We ran DFT (r2SCAN) on PuNiAs (P63/mmc) and found that its EF-referenced center of mass of the occupied As 4s partial DOS is -11.60 eV, its As 4p orbital occupancy per atom is 3.6 and its EF-referenced center of mass of the occupied As 4p partial DOS is -3.72 eV. We ran r2SCAN+rVV10 on Ba₂SnBiAs (P2₁/m) and found that its EF-referenced center of mass of the occupied As 4p partial DOS is -1.98 eV. We ran r2SCAN+rVV10 on Am₂Bi (I4/mmm) and found that its EF-referenced center of mass of the occupied Bi 6p partial DOS is -2.38 eV. When Y₂GeSb (Cmcm) is calculated with r2SCAN+rVV10, the EF-referenced center of mass of the occupied Sb 5s partial DOS is -9.33 eV, the Sb 5p orbital occupancy per atom is 3.8 and the EF-referenced center of mass of the occupied Sb 5p partial DOS is -2.46 eV.